Simulation summary

| Compound | Space group | Case | Theory | Remark | Result |
|---|---|---|---|---|---|
| Ta(110) [Im3̄m] covered by Zr₅Te₆(101̄0) [P3̄m1] | - | - | r2SCAN+rVV10 | - | work of separation 2.76 J m-2; shortest distance across the interface 2.69 Å; interfacial contact potential -0.75 eV |
| IGZO | P2/m, #10 | defect pair of substitutional tin on the indium site and a fluorine interstitial, modeled as an ordered alloy | PBE0 | Sn_In–F_i(+1) is lower with its parts further apart; the host may rearrange around Sn_In–F_i(+1); Sn_In–F_i(0) is lower with its parts further apart; Sn_In–F_i can rearrange into a lower defect | (0/+1) thermodynamic transition level above the valence band edge 0.86 eV |
| La₂C₂P₄ClF | Pm, #6 | - | DFT-r2SCAN | - | E_form -0.98 eV atom⁻¹ |
| CrV₆Sb₃O₂₄ | R3, #146 | - | r2SCAN+U | - | effective DOS Nv (T = 300 K) 9.2e+20 cm^-3; energy separation to the next valence band of the same spin 0.00 eV; energy distance to the opposite-spin VBM 0.78 eV |